Ba2NiCoN2 [Pmmm, No. 47]; r2SCAN; net magnetic moment μ 0.00 μB/atom
Ir2CoNi [C2/m, No. 12], +0.75% [100] uniaxial strain; PBEsol; net magnetic moment μ 0.58 μB/atom